formula & space group & functional & remark & result \\
\hline
orthorhombic lanthanum yttrium oxide & - & GGA-PBEsol & - & unit-cell volume 298.8 Å³; number of formula units Z 4; volume per atom 14.94 Å³ \\
Ag$_4$CoSc$_5$ & P4/mmm, no. 123 & MACE-MPA-0 (machine-learned potential) & - & unit-cell volume 192.8 Å³; number of atoms in the cell 10 \\
Au$_2$O$_3$Ru & Pm, no. 6 & r²SCAN & - & volume of the conventional unit cell (Z = 13) 1124 Å³ \\
Li2LaYTe4 & P2/m & r²SCAN & - & cell volume V 244.4 Å³; number of atoms in the cell 8 \\
AgCl$_4$K$_3$ & Cmmm, no. 65 & r²SCAN & - & conventional cell volume (16 atoms) 450.5 Å³ \\
Hf$_3$N$_4$Zr & C2/c, no. 15 & r²SCAN & - & unit cell volume 372.2 Å³; number of formula units Z 4 \\
SmVO4 & Ia-3d & r²SCAN & - & conventional cell volume 1986 Å³; number of atoms in the cell 144 \\
AgC$_2$KMo$_2$ & P$\bar{6}$m2, no. 187 & PW91 & - & volume of the unit cell 95.13 Å³; number of atoms in the cell 6; volume per atom 15.86 Å³ \\
CaFeTeO6 & P-31c & r2SCAN+U & - & volume of the conventional unit cell 228.2 Å³; number of formula units Z 2 \\
Cu$_2$Y & P6/mmm, no. 191 & r²SCAN & - & volume of the unit cell (Z = 1) 54.57 Å³; volume per atom 18.19 Å³ \\
InGa4As3Sb2 & Cm & GGA-PBEsol & - & unit-cell volume 520.5 Å³; number of atoms in the cell 20 \\
Ge$_3$O$_8$Si & P$\bar{4}$, no. 81 & r²SCAN & - & cell volume 187.2 Å³; number of formula units Z 1 \\
Ga$_3$In$_4$P$_6$Sb & R3m, no. 160 & GGA-PBEsol & - & cell volume V (hexagonal axes, 42 atoms) 1021 Å³ \\
EuTh2B6C3 & R-3m & r²SCAN & - & unit cell volume (hexagonal axes, Z = 3) 447.1 Å³ \\
CaSn3O4 & P-62c & r²SCAN & - & volume of the conventional unit cell (Z = 2) 275.5 Å³ \\
layered antiperovskite Li7O2Br3 & I4/mmm & r²SCAN & - & unit cell volume 334.1 Å³; number of formula units Z 2 \\
CoGe$_3$Pd$_2$Ti$_3$ & Amm2, no. 38 & PET-OMat-S (machine-learned potential) & - & unit cell volume (Z = 2) 273.1 Å³ \\
AgCl$_6$Cs$_2$Sc & Fm$\bar{3}$m, no. 225 & r²SCAN & - & volume of the conventional unit cell (40 atoms) 1147 Å³ \\
InO$_3$Sb & R$\bar{3}$, no. 148 & vdW-DF3-opt2 & - & volume of the unit cell (hexagonal axes) 504.3 Å³; number of atoms in the cell 30 \\
Ga2O3 & R-3 & LDA & - & cell volume V (hexagonal axes) 301.0 Å³; number of atoms in the cell 30 \\
C$_2$In$_2$Sr$_3$Zr$_3$ & P$\bar{4}$m2, no. 115 & GGA-PBEsol & - & cell volume 230.8 Å³; number of atoms in the cell 10 \\
Ag$_6$Ca$_3$Ga$_2$Sr & R3m, no. 160 & PET-MAD-S 1.6 (machine-learned potential) & - & cell volume V (hexagonal axes) 798.6 Å³; number of formula units Z 3 \\
Hf2CrN3 & Fmmm & GGA-PBE & - & cell volume V (24 atoms) 264.6 Å³ \\
TlNbO3 & P4mm & MACE-MPA-0 (machine-learned potential) & doubtful: it relaxed to a cell whose proportions differ from the given one's by over 8% & unit cell volume 82.20 Å³; number of atoms in the cell 5 \\